Calculated properties

crystal & space group & functional & lowest zone-center optical phonon frequency (negative if imaginary) [cm^-1] & directionally averaged linear coefficient of thermal expansion (CTE) at 300 K [ppm/°C] & Grüneisen γ(300 K) & heat capacity Cp at 300 K [J/(mol K)] & S at 298.15 K [J/(mol K)] \\
\hline
Ir2Ni & Immm & DFT (r2SCAN) & 149.5 & 7.337 & 2.339 & 74.25 & 100.38 \\
Al2GaP2Sb & Imm2 & DFT (r2SCAN) & 80.49 & 4.070 & 0.589 & 130.80 & 158.64 \\
SiSn & Pnnm & DFT (PBEsol) & 44.93 & 4.080 & 0.546 & 44.72 & 63.02 \\
TiSi3O8 & Pmmm & PET-OMAD-S (machine-learned potential) & 150.9 & 5.042 & 1.296 & 188.5 & 129.7 \\